r2SCAN run on perovskite LaTmO3(010), terminated by a half-occupied layer of LaO, with O beneath, from the bulk band edges (remark: 4f levels left out) finished: surface ionization energy = 4.13 eV
r2SCAN+rVV10 run on PbGa2Te2Se2 in Cccm, (011) surface finished: surface ionization energy = 6.02 eV
r2SCAN run on triclinic La5Gd3O12(001) in P1, triclinic, La3GdO6-terminated, with LaO2 and La2O beneath, from the bulk band edges finished: surface ionization energy = 4.54 eV
r2SCAN+rVV10 run on Ca2(O2)F2 in C2/m, (001) surface finished: surface ionization energy = 5.52 eV
r2SCAN run on rhombohedral calcium cyanamide (CaCN2) in R-3m, rhombohedral, (01-12) surface plane finished: surface ionization energy = 4.87 eV
HSE06 run on tetragonal Al2SbAs(001) in I-42d, tetragonal, terminated by a half-occupied layer of Al, with SbAs beneath, from the bulk band edges finished: surface ionization energy = 5.66 eV
r2SCAN run on cubic antiperovskite Sr3BiN(110) finished: surface ionization energy = 1.84 eV
r2SCAN+rVV10 run on rhombohedral Ga7Te10(01-12) in R32, rhombohedral, terminated by 2 Te, with 2 Ga beneath, from the bulk band edges finished: surface ionization energy = 5.29 eV
HSE06 run on rhombohedral potassium hexafluoroaurate (KAuF6) in R-3m, rhombohedral, (10-10) surface plane, F-terminated, with 2 F and KAu beneath, from the bulk band edges finished: surface ionization energy = 10.85 eV
HSE06 run on orthorhombic calcium titanate(010) in Pnma, orthorhombic, CaO-terminated, with O beneath, from the bulk band edges finished: surface ionization energy = 5.10 eV
HSE06 run on β-lanthanum scandium borate(11-23) in R32, rhombohedral, O-terminated, with 2 O, O and La beneath, from the bulk band edges finished: surface ionization energy = 7.57 eV
AM05 run on trigonal ScIn2N3(11-20) in P3m1, trigonal, t_film = 3.5 Å finished: surface ionization energy = 4.28 eV
HSE06 run on orthorhombic indium tantalate (InTaO4) in Pnc2, orthorhombic, (010) surface plane, O-terminated, with O beneath, from the bulk band edges finished: surface ionization energy = 9.95 eV
HSE06 run on AuI in P42/ncm, (101) surface, ending in half a plane of Au over I, from the bulk band edges finished: surface ionization energy = 5.72 eV
HSE06 run on tetragonal SrMgSbF(102) in P4/nmm, tetragonal, MgF-terminated, with Sb beneath, from the bulk band edges finished: surface ionization energy = 4.16 eV
HSE06 run on triclinic ZnIn2Te3Se(001) in P1, triclinic, terminated by a half-occupied layer of In, with Te beneath, from the bulk band edges finished: surface ionization energy = 5.60 eV